DFT results

Task: estimate the PBEsol+DMFT result for WCoGe in P6_3mc, no. 186.
Answer: electronic heat capacity coefficient γ 7.569 mJ/(mol K²)